formula, symmetry, functional, remark, net magnetic moment [μB/formula unit]
C3 Si1 Ta2, P-3m1, r2SCAN, -, 0.00
O6 Sc3 Y1, P21/m, SCAN, -, 0.00
WCoB2, Pnma, r2SCAN, -, 0.17
Co2 Pt2 Zr1, I4/mmm, PBE, another spin order may be lower, 3.15
Al1 Au1 S4 Zn2, I-42m, r2SCAN+rVV10, -, 0.00
Al1 Re3 Sc2, P63/mmc, r2SCAN, -, 0.00
MgAlPS, R3m, r2SCAN, -, 0.00
Ni6 Rh1 W1, I4/mmm, HISS, -, 4.89